Simulation summary

When potassium lithium vanadium sulfide (KLi2VS4) [Ama2] is calculated with r2SCAN+rVV10, the b-axis hole effective mass is 1.2 m₀, the effective mass of holes in the a direction is 1.3 m₀ and the hole effective mass along c is 1.8 m₀. When iron nitride (FeN) [F-43m] is calculated with HSE06, the calculated lowest direct bandgap is 2.40 eV. When the (103) surface of Sc4In2O [I4/mmm] (ending in In over 3 Sc) is calculated with r²SCAN, the WF is 3.94 eV. When a Ge-on-Al substitution (site 2 of 2) in gallium aluminum nitride (Ga3Al4N7) [C2/m] (on 1 of 16 sublattice sites) is calculated with r²SCAN, the substitution energy E_sub is 5.41 eV. When a La-on-Ba substitution in barium strontium oxide (BaSr2O3) [P-3m1] is calculated with HSE06 (remark: further charges may be stable), the (0/+1) donor level above the valence band is 4.14 eV and the (0/+1) donor level below the conduction band is 0.01 eV. When the Sc-Zn-Ga compound ScZnGa2 [Cmcm] is calculated with r²SCAN, the modulus of the zinc nuclear quadrupole coupling e²Qq/h is 6.76 MHz, the highest nuclear quadrupole resonance frequency of zinc is 1.89 MHz, the principal component of the electric field gradient at the gallium site is 4.56 ×10²¹ V/m², the EFG asymmetry parameter η at the Ga site is 0.25, the modulus of the gallium nuclear quadrupole coupling e²Qq/h is 18.8 MHz and the highest nuclear quadrupole resonance frequency of gallium is 9.52 MHz. We ran mBEEF on FePtAl2 [P4/mmm] and found that its cell volume per atom is 12.5 A^3/atom. We ran LDA on Se substituting for As (site 3 of 3) in GaAl5As4Sb2 [P2] (25% Se) and found that its calculated maximum gap around the Fermi energy is 0.503 eV and its calculated HOMO-LUMO gap is 0.000 eV. We ran PET-OMat-S (machine-learned potential) on Ag2ZnSiS4 [Pmn21] (+2% biaxial strain in the (001) plane) and found that its E_strained − E_unstrained is 5.387 meV/atom and its half-trace of the in-plane stress tensor (compression negative) is 1.973 GPa. When Zr2AgAl [I4/mmm] is calculated with r²SCAN, the optical dielectric constant (real part, 633 nm) is 0.61 and the imaginary part of the dielectric function at 633 nm is 13. We ran r2SCAN+U on cesium nickel vanadium fluoride (Cs2Ni3VF12) [R-3m] and found that its principal component of the electric field gradient at the cesium site is -0.60 ×10²¹ V/m², its EFG asymmetry parameter η at the Cs site is 0.00, its modulus of the cesium nuclear quadrupole coupling e²Qq/h is 0.050 MHz, its highest nuclear quadrupole resonance frequency of cesium is 0.011 MHz, its principal component of the electric field gradient at the nickel site is 7.84 ×10²¹ V/m² and its EFG asymmetry parameter η at the Ni site is 0.06. When Cd2Zn3S2Te3 [R3m] (-1% biaxial strain in the (0001) plane) is calculated with HSE06, the lattice constant a is 4.220 Å, the unit-cell parameter c is 52.85 Å, the density is 5.304 g/cm^3, the avg. NN distance rNN is 2.551 Å, the distance from tellurium to the closest atom in its first coordination shell is 2.620 Å and the longest Te–neighbour distance in the first coordination sphere is 2.800 Å. We ran r2SCAN + spin-orbit coupling on Ge2Se3S [Cm] and found that its intrinsic thermopower at 900 K with a scattering rate proportional to the density of states is -780 uV/K. When ScCu12 [I4/mmm] is calculated with r²SCAN, the optical dielectric constant (real part, 633 nm) is -8.1 and the imaginary part of the dielectric function at 633 nm is 13. When Sr8Zn4Ta3SbO20F4 (010) [P-1] is calculated with r2SCAN+rVV10, the specific surface energy is 1.26 J/m^2. We ran HSE06 on potassium gallium zirconium bromide (KGaZrBr6) [P-31c] and found that its calculated lowest direct bandgap is 2.91 eV and its calculated band gap in the presence of spin-orbit coupling is 2.87 eV. We ran r²SCAN on Th(SO4)(OH)2 [Pnma] and found that its b-axis electron effective mass is 28 m₀ and its electron effective mass along a is 30 m₀. When the Sc-Zn-Al compound Sc3Zn2Al [Cmmm] is calculated with r²SCAN, the 3d-projected electron count per Sc site in the occupied bands is 2.1, the centroid of the occupied Sc 3d PDOS (EF = 0) is -1.64 eV, the 3d-projected electron count per Zn site in the occupied bands is 9.9, the centroid of the occupied Zn 3d PDOS (EF = 0) is -7.28 eV, the 3p-projected electron count per Al site in the occupied bands is 2.8 and the centroid of the occupied Al 3p PDOS (EF = 0) is -2.40 eV. We ran r²SCAN on Y3RhIr2Zn2Sn [Amm2] and found that its cell volume per atom is 19.7 A^3/atom. When Ga3Al5N7Sb [P3m1] is calculated with AM05, the density of states within about 0.4 eV of the Fermi energy is 0.078 states/eV per atom. When the Zr-Ga-Bi compound Zr5Ga2Bi [I4/mcm] is calculated with r²SCAN, the compression modulus is 114 GPa. We ran r2SCAN+U on Ca2MnO3(PO4) [Cm] and found that its B/G is 2.49, its vl is 6.09 km s⁻¹, its transverse wave speed cT is 3.11 km s⁻¹, its mean sound velocity vm is 3.49 km s⁻¹, its Debye temp. is 435 K and its κL,min is 1.2 W/m·K. We ran r²SCAN on yttrium rhodium silicide (Y2Rh3Si5) [C2/c] and found that its cell volume per atom is 16.3 A^3/atom. We ran HSE06 on La2PbTiO6 [R-3] and found that its cell volume per atom is 15.0 A^3/atom.